Computed values

compound & space group & method & total magnetic moment [μB/formula unit] \\
\hline
ScNi2CuAu2 & Cm & r2SCAN meta-GGA & 0.00 \\